We ran DFT-r2SCAN on half-Heusler ZrPdPb [F-43m] and found that its relative energy of the ZrBeSi-type form is 169 meV per atom.